DFT results

Task: estimate the MS-B86bl result for Bi4PdRh [P2/m].
Answer: volume of the unit cell (6 atoms) 145.8 Å³